Computed values

Calculations on Ti6C5F (C2/m, No. 12) with r2SCAN meta-GGA yield a nearest neighbours (Ti–C) of 2.02 Å and a nearest neighbours (Ti–F) of 2.32 Å.

Calculations on NaPt2Se3 (P6_3mc, No. 186) with r2SCAN meta-GGA yield an electron density of states mass of 1.2 m_e, an effective density of conduction states at 300 K of 3.4e+19 per cm³, a distance to the next conduction band of 0.05 eV, a hole mass of 2.6 m_e, a hole density of states mass of 10 m_e and an effective density of valence states at 300 K of 8e+20 per cm³.

Calculations on KRe2O4F7 (P2/c) with r2SCAN+rVV10 yield an energy above hull of 0.0 meV/atom, a cohesive energy of 4.83 eV/atom, a density of 5.27 g/cm³ and a formation energy with spin-orbit coupling of -2.350 eV/atom.

Calculations on CuAu-ordered CuInS2 (P-4m2) (+3% biaxial strain in the (110) plane, other dimensions held) with SevenNet-l3i5+D3(BJ) (machine-learned potential) yield an energy relative to the unstrained cell of 16.48 meV/atom and a mean in-plane stress, positive in tension of 3.926 GPa.

Calculations on ZnMnTe2 (R3m, No. 160) (at a temperature of 300 K) with r2SCAN+rVV10 yield a median free path (heat carriers) of 190 nm, a median speed (heat carriers) of 1.8 km/s and a median lifetime (heat carriers) of 110 ps.

With r2SCAN+D4, we obtain for HgGa2Se2 (R-3m) a net moment of 0.0 μB per atom.

With PET-OMAD-S (machine-learned potential), we obtain for Pb3CdTe4 (Pmmm, No. 47) (+2% isotropic strain within the (001) plane) a lowest optical phonon at the zone centre (negative if imaginary) of -46.10 cm⁻¹.

Calculations on Na4Ta3NbO12 (Im-3m) with DFT (PBEsol) yield a lowest optical phonon at the zone centre (negative if imaginary) of -119.4 cm⁻¹, a mean electronic relative permittivity of 5.414, a long-wavelength refractive index (mean over directions) of 2.327 and a birefringence (extraordinary less ordinary index) of 0.000.